Simulation summary

## orthorhombic CoNiSi (space group Pnma), single Co ↔ Ni site swap, charge: 0
r2SCAN results
total energy change on exchanging the positions of two nearby atoms: -0.01 eV

## triclinic ordered GeSe0.875S0.125 (space group P-1), single S ↔ Se site swap, charge: 0
r²SCAN+rVV10 results
total energy change on exchanging the positions of two nearby atoms: 0.00 eV

## hexagonal ordered MoSe0.5S1.5 (space group P-6m2), single S ↔ Se site swap, charge: 0
r²SCAN+rVV10 results
total energy change on exchanging the positions of two nearby atoms: -0.13 eV

## TiOCl (space group Pmmn), Cl and O on each other's sites, charge: 0
r²SCAN+U+rVV10 results
total energy change on exchanging the positions of two nearby atoms: 2.46 eV

## hexagonal palladium monotelluride, single Pd ↔ Te site swap, charge: 0
r2SCAN results
total energy change on exchanging the positions of two nearby atoms: 2.77 eV

## orthorhombic Pb15TiO17 (space group Pmm2), single Pb ↔ Ti site swap, charge: 0
r²SCAN+rVV10 results
total energy change on exchanging the positions of two nearby atoms: 2.43 eV

## CaCu4P2 (space group P42/mnm), Ca and Cu on each other's sites, charge: 0
r2SCAN results
total energy change on exchanging the positions of two nearby atoms: 3.85 eV

## orthorhombic Nb2B3 (space group Cmcm), single B ↔ Nb site swap, charge: 0
r2SCAN results
remark: ends as another defect, in which an exchanged atom lies far from the site that it was given
total energy change on exchanging the positions of two nearby atoms: 8.23 eV

## tetragonal CrAu4 (space group I4/m), single Au ↔ Cr site swap, charge: 0
r2SCAN results
total energy change on exchanging the positions of two nearby atoms: 0.30 eV

## cubic HfSb (space group P213), single Hf ↔ Sb site swap, charge: 0
r2SCAN results
total energy change on exchanging the positions of two nearby atoms: 4.18 eV

## monoclinic zirconium triselenide (space group P21/m), single Se ↔ Zr site swap, charge: 0
r²SCAN+rVV10 results
remark: ends as another defect, in which an exchanged atom lies far from the site that it was given
total energy change on exchanging the positions of two nearby atoms: 3.56 eV

## FeSi (space group Pm-3m), Fe and Si on each other's sites, charge: 0
r2SCAN results
total energy change on exchanging the positions of two nearby atoms: 3.96 eV